Computed values

Calculations on DyMg₂In₃ (#123) with r2SCAN (remark: 4f moments left out) yield a net magnetization of 0.07 μB/atom.
With r2SCAN+U, we obtain for Bi2Mg7NiO11 (Aem2) a bulk elastic modulus of 113 GPa.
With r2SCAN, we obtain for Rb₂Au₂Pb (#15) a V/N of 33.3 A^3/atom.
With r2SCAN, we obtain for BiGeSbO₆ (#149) a number of electrons in occupied 6s states per Bi atom of 1.9, a VBM-referenced center of mass of the occupied Bi 6s partial DOS of -8.41 eV, a number of electrons in occupied 6p states per Bi atom of 1.2, a VBM-referenced center of mass of the occupied Bi 6p partial DOS of -4.29 eV, a number of electrons in occupied 4s states per Ge atom of 0.6 and a VBM-referenced center of mass of the occupied Ge 4s partial DOS of -8.15 eV.
Calculations on PdSeO3 (C2/m) with r2SCAN+rVV10 yield a highest phonon frequency ω_max of 832 cm^-1, a highest long-wavelength LO phonon frequency ω_LO of 830 cm^-1, a ⟨ω_ph⟩ of 361 cm^-1, a T_D derived from the average phonon frequency of 693 K, a largest gap in the vibrational density of states (VDOS) of 70 cm^-1 and a zero-point energy (ZPE) of 67.2 meV per atom.
With r2SCAN+U, we obtain for Ba₅Cr₅O₁₄ (#12) a net magnetization of 0.00 μB/atom.
Calculations on R-3m Ba3As2O8(0001) on C2/c SnNb2O6(100) with r2SCAN+rVV10 yield a work of interfacial separation of 0.595 J/m², a shortest film–substrate distance of 2.15 angstrom and an interface dipole potential of -1.38 eV.
Calculations on Hg₃NpSe₂Cl₆ (#12) with r2SCAN+U yield a distance between the nearest mercury and selenium atoms of 2.54 angstrom and a distance between the nearest neptunium and chlorine atoms of 2.60 angstrom.
With rev-vdW-DF2, we obtain for an ultrathin sheet of HfZrSSe₃ (#8) (1 layer) an energy of cleavage of 0.31 J/m².
Calculations on a hexagonal magnesium (0001)/cubic boron phosphide (111)A Schottky contact, fit 3 with r2SCAN+rVV10 with HSE06 band edges (remark: this method failed a lab check: a barrier's change between two metals on one substrate) yield an electron barrier height of 1.17 eV and a hole barrier height of 0.785 eV.
With r2SCAN, we obtain for LaNi₃Ga₂ (#191) a volume-normalized absorption cross section of a small nanosphere in water (400–700 nm) of 17 μm²/μm³ and a volume-normalized absorption cross section of a small nanosphere in water (700–1350 nm) of 4.4 μm²/μm³.
Calculations on LiAgTa₂O₆ (#146) with r2SCAN yield a V/N of 11.5 A^3/atom.
With r2SCAN, we obtain for the (20-1) facet of Dy₄B₄O₁₁F₂ (#15) (top layer BO (out of BOF), then F (out of BOF), O, O, O, B, DyO, Dy₂O, DyO, B, O, O, O, BOF, BOF and O, from the bulk band edges) (remark: 4f levels left out) a surface IP of 7.12 eV.
With r2SCAN, we obtain for LaCuTa₂O₇Br (#123) an E_form of -2.75 eV atom⁻¹.
Calculations on Mg₂AsH (#166) with PBEsol yield a min. optical phonon freq. at Γ (imag. as negative) of 200.9 cm^-1, a mean clamped-ion dielectric constant of 5.999, a direction-averaged n(0) of 2.449 and an optical birefringence (extraordinary minus ordinary) of -0.487.
Calculations on mobile holes (h⁺) in Zn₃Al₂Te₆ (#146) with r2SCAN with spin–orbit coupling yield a maximum S²σ/τ at room temperature of 6.8 ×10¹⁰ W/(m K² s), a maximum S²σ/τ at 600 K of 17 ×10¹⁰ W/(m K² s) and a maximum S²σ/τ at 900 K of 28 ×10¹⁰ W/(m K² s).
With r2SCAN, we obtain for Mn₂Pd₅Au (#55) an E_form of -0.38 eV atom⁻¹.
Calculations on interstitial Te in CsNaTe (P4/nmm) (in the growth that favours it most) with r2SCAN+rVV10 with HSE06 band edges (remark: further charges may be stable) yield an E_f(q = 0, E_F = E_VBM) of 1.14 eV, an E_f(q = -1, E_F = E_VBM) of 3.45 eV and an E_f(q = -2, E_F = E_VBM) of 5.66 eV.
With PBEsol, we obtain for the (311) surface of L12 TiCo3 (Pm-3m) (6.4 Å film) a γ_surf of 2.96 J/m².
Calculations on LaScIr₂Ga₂ (#164) with r2SCAN yield an absolute value of the nuclear quadrupole coupling constant of scandium of 1.01 MHz, a highest-frequency Sc NQR line of 0.216 MHz, an electric field gradient V_zz at Ga of 12.3 ×10²¹ V/m², an asymmetry parameter η of the Ga EFG tensor of 0.00, an absolute value of the nuclear quadrupole coupling constant of gallium of 50.9 MHz and a highest-frequency Ga NQR line of 25.4 MHz.
With r2SCAN, we obtain for the (100) facet of PbFCl-type NdSF (top layer a half layer of NdSF, then NdSF) a γ_surf of 1.04 J/m².
Calculations on Cs3RbI4 (Cmmm) (on the lattice of Cs3RbBr4) with PBEsol yield a mean clamped-ion dielectric constant of 3.249 and a direction-averaged n(0) of 1.802.
Calculations on Mg₂Ag₇Ga₃ (#164) with r2SCAN yield a rigidity modulus of 17 GPa and a Young's modulus of elasticity of 47 GPa.
Calculations on Mg₂Mn₃O₈ (#186) with r2SCAN+U yield a bulk elastic modulus of 158 GPa.
Calculations on CaBe₂As₂ (#164) with r2SCAN with spin–orbit coupling (remark: The undoped crystal's own electrons and holes change the coefficient by 10 μV/K or more up to 10¹⁸ per cm³ at 900 K, and the second set's often at heavier doping and lower temperature too. Those values hang on the gap, and on giving electrons and holes the same relaxation time. r2SCAN usually makes a gap too narrow. HSE06 gives these bands a gap of 1.14 eV) yield an intrinsic electrical conductivity divided by the relaxation time at 600 K of 0.0020 ×10¹⁸ per Ω m s and an intrinsic electrical conductivity divided by the relaxation time at 900 K of 0.059 ×10¹⁸ per Ω m s.
With r2SCAN, we obtain for amorphous FeZrCuSiB (atomic ratio Fe:Zr:Cu:Si:B = 74:3:1:13:9) (remark: a learned potential made the glass) a mass density (ρ) of 7.05 g/cm3.
With r2SCAN, we obtain for Ba3MgIrO6 (R-3c) an average on-site IFC (Ba) of 108 N/m, an average on-site IFC (Mg) of 118 N/m, an average on-site IFC (Ir) of 583 N/m and an average on-site IFC (O) of 146 N/m.
Calculations on mobile holes (h⁺) in C₄H₁₂CaO₁₀ (#2) with r2SCAN with spin–orbit coupling (remark: The holes are so heavy that they may hop rather than move in bands, which the calculation assumes) yield a thermoelectric power at room temperature and a carrier density of 1e+18 cm⁻³ of 699 μV K⁻¹, a thermoelectric power at room temperature and a carrier density of 1e+19 cm⁻³ of 501 μV K⁻¹, a thermoelectric power at room temperature and a carrier density of 1e+20 cm⁻³ of 302 μV K⁻¹ and a thermoelectric power at room temperature and a carrier density of 1e+21 cm⁻³ of 99 μV K⁻¹.
With PBEsol, we obtain for Ga₂CO (#166) (on the lattice of Al2CO) (remark: without LO-TO splitting) a highest-frequency Γ mode without LO–TO splitting of 730 cm^-1.
With r2SCAN, we obtain for Fr₂CuAgTiS₄ (#21) (+2% uniaxial strain along [010]) a min. optical phonon freq. at Γ (imag. as negative) of 18.54 cm^-1, a mean clamped-ion dielectric constant of 4.834 and a direction-averaged n(0) of 2.199.
With r2SCAN, we obtain for Cu₂PS₃ (#44) a wavelength at the reflectance minimum of 550 nm and a R at the reflectance dip of 26 %.
With CAM-B3LYP, we obtain for SrCaMgSe₃ (#15) a min. optical phonon freq. at Γ (imag. as negative) of -105.5 cm^-1.